{"formula": "L21 AlCo2Fe", "case": "-3.6% uniaxial strain along [001], other dimensions held", "xc": "HSE", "lowest q = 0 optical phonon frequency ν_opt (minus sign if imaginary) [cm⁻¹]": 251.2}
{"formula": "AlCd", "sg": "P-3m1", "case": "4 + 4 superlattice", "xc": "GGA-PBEsol", "D(E) averaged from about 0.4 eV below to about 0.4 eV above E_F [states/eV per atom]": 0.376}
{"formula": "AlCa2Ga3", "sg": "Cm", "xc": "r²SCAN", "4s orbital population per Ga atom (occupied states)": 1.2, "occupied Ga 4s band center relative to the Fermi level [eV]": -6.87, "4p orbital population per Ga atom (occupied states)": 2.6, "occupied Ga 4p band center relative to the Fermi level [eV]": -2.97, "3p orbital population per Al atom (occupied states)": 2.4, "occupied Al 3p band center relative to the Fermi level [eV]": -3.16}
{"formula": "Co5CrTi6", "sg": "Cmmm", "xc": "r²SCAN", "remark": "metallic, and in good metals electrons carry most of the heat", "K/G": 1.87, "P-wave velocity V_P [km s⁻¹]": 6.47, "transverse wave speed c_T [km s⁻¹]": 3.61, "average sound velocity [km s⁻¹]": 4.02, "T_D [K]": 506, "minimum lattice thermal conductivity κ_min [W/m·K]": 1.4}